First-principles data

Mo4ZnAlC2 in P-6m2 by DFT (PBEsol) (remark: without LO-TO splitting) => highest zone-center phonon frequency 660 cm⁻¹
WRu2Ge in P4/mmm by vdW-DF3-opt1 => volume 14.0 Å³ per atom